Calculated properties

InGaAlS3 (space group Cm) was studied in rev-vdW-DF2, where its electron effective mass equals 0.38 m_e.

Within r²SCAN, Bi₂O₆Zn (space group P4₂/mnm) is found to have a permittivity at 633 nm (ε1) of 6.4 and a permittivity at 633 nm (ε2) of 2.8.